Computed values

tetragonal Zn8Al in No. 139; DFT (r2SCAN); plasma frequency 9.15 eV; rms Fermi velocity 14.3 ×10⁵ m/s; resistivity times mean free path 8.90 ×10⁻¹⁶ Ω m²; lowest plasma frequency 6.83 eV; highest plasma frequency 10.11 eV; resistivity times mean free path along best axis 7.60 ×10⁻¹⁶ Ω m²
Sc3Ru3BP2 in P-62m; DFT (r2SCAN) (remark: metallic, and in good metals electrons carry most of the heat); electronic thermal conductivity by Wiedemann Franz at 300 K (PBEsol) 20 W/(m K); bulk over shear modulus 1.59; longitudinal sound speed 7.15 km/s; transverse sound speed 4.18 km/s; mean sound speed 4.64 km/s; Debye temperature 572 K; minimum lattice thermal conductivity 1.5 W/(m K)
tetragonal FePdGa2 in No. 123; DFT (r2SCAN); reflectance (450 nm) 47 %; reflectance (550 nm) 55 %; reflectance (633 nm) 57 %; reflectance (650 nm) 56 %
rhombohedral RbCO3 in No. 167, -3.6% biaxial strain parallel to (11-20), zero out-of-plane strain; hybrid DFT (HSE06) (remark: doubtful: the average over energy may be far from the value at the Fermi level itself, and can even change the other way); density of states within about 0.2 eV of the Fermi level 1.066 states/eV per atom
triclinic V5Sb(PO4)6 in No. 1; r2SCAN+U; volume 12.1 Å³/atom
BiVO4 in C2/c; DFT (r2SCAN) (remark: elastically unstable); elastic constant (C11) 90.0 GPa; elastic constant (C12) 64.7 GPa; elastic constant (C13) 36.1 GPa; elastic constant (C22) 123 GPa; elastic constant (C23) 41.4 GPa; elastic constant (C33) 82.1 GPa
Mn2Co2IrPtAl2 in P-4m2; DFT (r2SCAN); formation energy -0.65 eV/atom
WV3S2Se6 in P3m1, on the lattice of WMo3S2Se6; rev-vdW-DF2; magnetic moment 0.20 μB/atom
cubic MgFeRhIr in No. 216; DFT (r2SCAN); site moments (Fe) 3.41 μB; site moments (Rh) 0.55 μB; site moments (Ir) 0.51 μB
Mg2ScCr3S8 in R-3m; DFT (r2SCAN); rms displacement at 298 K (Mg, c) 0.096 Å; rms displacement at 298 K (Mg, perpendicular to c) 0.094 Å; rms displacement at 298 K (Sc, c) 0.087 Å; rms displacement at 298 K (Sc, perpendicular to c) 0.098 Å; rms displacement at 298 K (Cr, c) 0.082 Å; rms displacement at 298 K (Cr, perpendicular to c) 0.078 Å
trigonal Sc4In2CN in No. 164; PET-MAD-S 1.6 (machine-learned potential); shear modulus (Hill average) 63.60 GPa; Young's modulus (Hill average) 151.3 GPa; elastic constant C11 170.8 GPa; elastic constant C12 44.36 GPa; elastic constant C13 29.64 GPa; elastic constant C33 183.2 GPa
tetragonal ScHfZnGa in No. 99; DFT (r2SCAN); theoretical band gap 0.00 eV
monoclinic Ca2SbBr in No. 15; r2SCAN+rVV10; energy above hull 30 meV/atom; cohesive energy 3.81 eV/atom; density 3.77 g/cm³; formation energy with spin-orbit coupling -1.629 eV/atom
monoclinic Ga4GeO8(001) with a cubic CdS(100) overlayer, lattice match 2; r2SCAN+rVV10; work of separation 1.07 J/m²; shortest distance across 2.18 Å; interface dipole -0.00726 eV
orthorhombic Ba2Ag5Ga5 in No. 38; DFT (r2SCAN) (remark: metallic, and in good metals electrons carry most of the heat); bulk over shear modulus 2.21; longitudinal sound speed 3.54 km/s; transverse sound speed 1.88 km/s; mean sound speed 2.10 km/s; Debye temperature 223 K; minimum lattice thermal conductivity 0.52 W/(m K)
monoclinic Li3AgHg in No. 15; DFT (r2SCAN); colour CIELAB (L*) 89; colour CIELAB (a*) 0.00; colour CIELAB (b*) 5; colour CIELAB (C*) 5
rhombohedral Li4SrP2 in No. 166, La-on-Sr substitution (LaSr), at the allowed chemical potentials that minimize its formation energy; r2SCAN with HSE06 band edges; formation energy with Fermi level in mid gap -0.34 eV
Sr6Ir5O15 in R32, 193Ir Mössbauer spectrum; DFT (r2SCAN); mean isomer shift against Ir metal -1.16 mm/s
orthorhombic ordered Rb0.75Na0.25I in No. 65; DFT (r2SCAN); lowest optical phonon at the zone centre (negative if imaginary) 26.90 cm⁻¹; mean electronic relative permittivity 2.754; long-wavelength refractive index (mean over directions) 1.659
monoclinic K3VF6 in No. 12; r2SCAN+U; nearest neighbours (V–F) 1.95 Å; nearest neighbours (K–F) 2.53 Å
tetragonal Ti4Ni15Sb in No. 123; DFT (r2SCAN); unscreened plasma energy of free electrons 1.85 eV; least unscreened plasma energy over polarisations 0.58 eV; lowest plasmon 14.95 eV; plasmonic quality −ε1/ε2 at 633 nm 0.08; sunlight absorbed by an opaque piece 37 %; daylight through a 10 nm film 11 %
rhombohedral ordered InSe0.5S0.5 in No. 160, p-type conduction; r2SCAN + spin-orbit coupling (remark: The undoped crystal's own electrons and holes change the coefficient by 10 μV/K or more up to 10¹⁸ per cm³ at 300 K, up to 10¹⁹ at 600 K and up to 10²⁰ at 900 K, and the second set's often at heavier doping and lower temperature too. Those values, of which some even have their sign reversed, hang on the gap, and on giving electrons and holes the same relaxation time. r2SCAN usually makes a gap too narrow. HSE06 gives these bands a gap of 0.49 eV); Seebeck coefficient at 900 K (doping 1e+18 per cm³) -52 μV/K; Seebeck coefficient at 900 K (doping 1e+19 per cm³) 7 μV/K; Seebeck coefficient at 900 K (doping 1e+20 per cm³) 196 μV/K; Seebeck coefficient at 900 K (doping 1e+21 per cm³) 88 μV/K
rhombohedral ScGe3O6H3 in No. 160; PBE0; theoretical band gap 3.76 eV
cubic GeV4S8 in No. 216; r2SCAN+U and PBEsol+U; strongest infrared line 338 cm-1; strongest infrared line's intensity 445 km/mol; total infrared intensity 2606 km/mol; highest polar longitudinal frequency 419 cm-1